compound  symmetry  case  method  result
Ba₂YGaTe₅  Cmc2₁  holes in the valence band  HSE06 + spin-orbit coupling  highest power factor over relaxation time (300 K) 4.3 ×10¹⁰ W/(m K² s); highest power factor over relaxation time (600 K) 11 ×10¹⁰ W/(m K² s); highest power factor over relaxation time (900 K) 17 ×10¹⁰ W/(m K² s)
diarsenic triselenide (As₂Se₃)  P3̄m1  conduction electrons  HSE06 + spin-orbit coupling  highest power factor over relaxation time (300 K) 13 ×10¹⁰ W/(m K² s)